Calculations on cubic VMn3 [Fm-3m] with r2SCAN meta-GGA yield a density ρ of 6.32 g/cc, a ΔE vs. competing phases of 31 meV per atom, an E_coh per atom of 3.68 eV/atom and an electronic DOS g(EF) of 0.83 per eV per atom.
Calculations on rhombohedral Tl2PbMo2O8 [R-3m] with r2SCAN meta-GGA yield a density ρ of 6.81 g/cc, a ΔE vs. competing phases of 25 meV per atom and an E_coh per atom of 4.94 eV/atom.
Calculations on orthorhombic SrRe4P2 [Cmmm] with r2SCAN meta-GGA yield a density ρ of 12.55 g/cc, a ΔE vs. competing phases of -2 meV per atom, an E_coh per atom of 6.02 eV/atom and an electronic DOS g(EF) of 0.42 per eV per atom.
Calculations on CsTlI2 [P4/mmm] with r2SCAN+rVV10 yield a density ρ of 5.93 g/cc, a ΔE vs. competing phases of 20 meV per atom and an E_coh per atom of 2.75 eV/atom.
With r2SCAN meta-GGA, we obtain for tetragonal Sr3Ca2Ge3 [I4cm] a density ρ of 3.80 g/cc, a ΔE vs. competing phases of 61 meV per atom, an E_coh per atom of 3.31 eV/atom and an electronic DOS g(EF) of 0.27 per eV per atom.
Calculations on Ba2Sn [Pnma] with r2SCAN+rVV10 yield a density ρ of 5.04 g/cc, a ΔE vs. competing phases of -65 meV per atom and an E_coh per atom of 3.43 eV/atom.
With r2SCAN+U, we obtain for rhombohedral Mn3WO6 [R3] a density ρ of 6.41 g/cc and a ΔE vs. competing phases of 9 meV per atom.
Calculations on AuGa2 [Fm-3m] (+3% biaxial strain in the (001) plane) with DFT (PBEsol) yield a density ρ of 9.732 g/cc, a ⟨dNN⟩ of 2.654 Å, a smallest first-neighbour distance of gold of 2.654 Å, a largest Au–ligand distance in the first coordination shell of 2.654 Å and a lattice strain perpendicular to the (001) planes of -3.966 %.